Simulation summary

Mg2IrGe [No. 194]
functional: r²SCAN
unit cell volume (Z = 2): 138.1 Å³

Sr2MnNiSi2 [P4/nmm]
functional: r²SCAN
unit cell volume (12 atoms): 268.1 Å³
volume per atom: 22.34 Å³

HfTaRe [Imma]
functional: r²SCAN
unit cell volume (12 atoms): 221.0 Å³

MgAl2B28 [No. 8]
functional: r²SCAN
unit cell volume: 484.2 Å³
number of formula units Z: 2
volume per atom: 7.810 Å³

Y2SiMoO8 [I-4]
functional: MACE-MPA-0 (machine-learned potential)
unit cell volume: 289.3 Å³
number of atoms in the cell: 24
volume per atom: 12.05 Å³

Nb3Cu2 [No. 139]
functional: HSE06
unit cell volume: 156.8 Å³
number of formula units Z: 2

CaSc2NbO6 [No. 155]
functional: PET-OMat-S (machine-learned potential)
unit cell volume (hexagonal axes, Z = 3): 382.7 Å³
volume per atom: 12.76 Å³

Cs3ReO4 [Imm2]
functional: GGA-PBEsol
unit cell volume: 388.5 Å³
number of atoms in the cell: 16

β-WP2
functional: PET-OMAD-S (machine-learned potential)
unit cell volume: 174.3 Å³
number of formula units Z: 4

Rb2W2O3(O2)4·3H2O [No. 2]
functional: r²SCAN
unit cell volume: 588.5 Å³
number of atoms in the cell: 48
volume per atom: 12.26 Å³

r-BN
functional: rev-vdW-DF2
unit cell volume (hexagonal axes, Z = 3): 53.02 Å³
volume per atom: 8.836 Å³

Ba2AgZn3 [No. 69]
functional: r²SCAN
unit cell volume: 1375 Å³
number of formula units Z: 8

Ni2AlGa [No. 123]
functional: r²SCAN+rVV10
unit cell volume (4 atoms): 46.91 Å³

Mn2Pt9Ga [No. 123]
functional: r²SCAN
unit cell volume (12 atoms): 179.3 Å³

CaPt5 [P6/mmm]
functional: GGA-PBEsol
unit cell volume (Z = 1): 106.9 Å³
volume per atom: 17.82 Å³

MgZnSnGeO6 [No. 146]
functional: rigid-ion Morse (force field)
unit cell volume (hexagonal axes): 316.6 Å³
number of formula units Z: 3
volume per atom: 10.55 Å³

Ca2Pt3O8 [R-3m]
functional: r²SCAN
unit cell volume (hexagonal axes, 39 atoms): 515.2 Å³
volume per atom: 13.21 Å³

cubic SrF2 [No. 225]
functional: PBEsol+D3
unit cell volume: 191.1 Å³
number of atoms in the cell: 12

ScNi2 [Fd-3m]
functional: HSE06
unit cell volume: 323.0 Å³
number of atoms in the cell: 24
volume per atom: 13.46 Å³

In3VO4 [No. 44]
functional: r²SCAN
unit cell volume: 297.0 Å³
number of formula units Z: 2

HfO2 [P42/nmc]
functional: r²SCAN
unit cell volume: 66.54 Å³
number of formula units Z: 2

Zn2SiSe4 [No. 82]
functional: HSE06
unit cell volume (Z = 2): 330.0 Å³

SiC [P-6m2]
functional: r²SCAN+rVV10
unit cell volume (Z = 2): 56.05 Å³

Ba7Ga(BO3)6 [No. 148]
functional: r²SCAN
unit cell volume (hexagonal axes): 1410 Å³
number of atoms in the cell: 96